Computed values

At the HSE06 level, Cs$_{2}$Rb$_{2}$RhO$_{4}$ [Cm, #8] shows a density of 4.730 g/cm3, a mean NN distance of 2.342 angstrom, a cell parameter a of 10.14 angstrom, a b of 6.635 angstrom, a c of 6.673 angstrom and a β angle of the conventional unit cell of 109.2 deg.
According to r2SCAN, LaPtAu [C2/m, #12] has a reflectance at 450 nm of 47 %, a reflectance at 550 nm of 45 %, a reflectance at 633 nm of 43 % and a reflectance at 650 nm of 43 %.
At the r2SCAN+rVV10 level, P6$_{3}$mc Ru$_{7}$B$_{3}$(10$\bar{1}$0) deposited on I$\bar{4}$2d SiO$_{2}$(100) shows a shortest interfacial contact distance of 1.41 angstrom.
According to r2SCAN+U+rVV10, AuTiF$_{6}$ [C2/m, #12] has a net spin moment of 0.00 μB per atom.
At the PBE+U level, huntite-type gadolinium iron borate shows an elastic stiffness constant C$_{33}$ of 189 GPa, an elastic stiffness constant C$_{44}$ of 43.1 GPa and an elastic stiffness constant C$_{66}$ of 65.7 GPa.
At the PBEsol+DMFT level, Ti$_{4}$CoPd [P4/mmm, #123] shows a highest long-lived on-site d-electron moment in the paramagnetic (PM) phase of 0.338 Bohr magnetons, a largest instantaneous d-electron local moment of 1.668 Bohr magnetons and a quasiparticle mass enhancement 1/Z of 1.331.
At the PBE0 level, the carbon-carbon pair (C$_{\mathrm{Si}}$–C$_{\mathrm{Si}}$) in β-silicon nitride [P6$_{3}$/m, #176] shows a binding energy of the complex (C$_{\mathrm{Si}}^{0}$ + C$_{\mathrm{Si}}^{+}$ → (C$_{\mathrm{Si}}$–C$_{\mathrm{Si}}$)$^{+}$, positive if bound) of 0.77 eV, a binding energy of the complex (C$_{\mathrm{Si}}^{0}$ + C$_{\mathrm{Si}}^{0}$ → (C$_{\mathrm{Si}}$–C$_{\mathrm{Si}}$)$^{0}$, positive if bound) of -0.11 eV and a binding energy of the complex (C$_{\mathrm{Si}}^{2-}$ + C$_{\mathrm{Si}}^{0}$ → (C$_{\mathrm{Si}}$–C$_{\mathrm{Si}}$)$^{2-}$, positive if bound) of 2.02 eV.
According to r2SCAN, ScMgPdAu [F$\bar{4}$3m, #216] (remark: metallic, and in good metals electrons carry most of the heat) has a bulk-to-shear modulus ratio of 3.01, a P-wave velocity V$_{P}$ of 4.24 km s⁻¹, a shear wave velocity of 2.03 km s⁻¹, an average acoustic velocity of 2.29 km s⁻¹, a Debye temperature of 262 K and a κ$_{min}$ of 0.68 W m⁻¹ K⁻¹.
According to r2SCAN, Sc$_{4}$AuSnN$_{2}$ [P$\bar{6}$m2, #187] has an average volume per atom of 16.4 Å^3/atom.
According to r2SCAN+rVV10 shifted to the HSE06 gap, SmDyBr$_{3}$ [C2/m, #12] (remark: 4f levels left out) has a computed optical absorption onset relative to E$_{g}$ of 0.16 eV, an optical absorption edge at 10 μm⁻¹ (direct transitions only) of 1.41 eV, a direct optical absorption coefficient α at λ = 589 nm of 22 per μm and a photovoltaic efficiency limit of a 0.5 μm film from direct optical transitions of 28.0 %.
At the r2SCAN level, Co$_{2}$Ir [Cm, #8] shows a ⟨V$_{Bader}$⟩(Co) of 10.4 Å^3 and a ⟨V$_{Bader}$⟩(Ir) of 15.7 Å^3.
According to r2SCAN+U, Co(PO$_{4}$)(OH) [P$\bar{1}$, #2] has a hole effective mass m$_{h}$* at 19° from the b* axis of 3.1 m₀, an effective mass of holes at an angle of 28° to [1$\bar{1}$1] of 4.1 m₀ and an effective mass of holes at an angle of 17° to [10$\bar{1}$] of 23 m₀.